First-principles data

Ti in Fm3̄m was studied in DFT-LDA, where its unit cell volume equals 63.99 Å³ and its number of atoms in the cell equals 4.

AlGa₂B₂Sb₅ in Cm was studied in DFT-LDA, where its unit cell volume (20 atoms) equals 467.0 Å³.

Within r2SCAN meta-GGA, Ba2MnSb2O in I-4m2 is found to have a unit cell volume of 709.4 Å³ and a number of formula units Z of 4.

CdMgSSe in R3m was studied in MS2, where its unit cell volume (hexagonal axes, 12 atoms) equals 307.5 Å³.

Within r2SCAN+rVV10, ZrSCl in Pmmn is found to have a unit cell volume (Z = 2) of 134.1 Å³.

SnCoCu₄SiS₇ in P1 was studied in r2SCAN meta-GGA (remark: not the ground state), where its unit cell volume equals 259.3 Å³, its number of formula units Z equals 1 and its volume per atom equals 18.52 Å³.

Ta2VCo2Ni in C2/m was studied in r2SCAN+rVV10, where its unit cell volume (Z = 2) equals 154.7 Å³.

Within r2SCAN meta-GGA, InBP₂ in R3m is found to have a unit cell volume (hexagonal axes) of 438.6 Å³ and a number of formula units Z of 6.